Calculated properties

We ran RPBE on AlB2-type CrB2 (remark: in its own antiferromagnetic order) and found that its net moment is 0.00 μB per atom. We ran r2SCAN+U on Fr3NpF7 in Cm and found that its net moment is 0.27 μB per atom. Experimentally, MnNi3 (Cu3Au type (L1_2), Pm-3m) has a saturation moment per atom of 1.02 μB. When MnNi3 in Pmmm is calculated with r2SCAN, the net moment is 1.40 μB per atom. When tetragonal MnFeAs is calculated with r2SCAN, the net moment is 0.93 μB per atom. When RbPu(CO3)2 in C2/c is calculated with r2SCAN+U, the net moment is 0.00 μB per atom. We ran optB88-vdW on CaV3O8 in C2/m and found that its net moment is 0.08 μB per atom. We ran r2SCAN+U on CrTaNbO6 in P4_2nm and found that its net moment is 0.00 μB per atom. We ran r2SCAN+rVV10 on Ag3BO3 in R32 and found that its net moment is 0.00 μB per atom.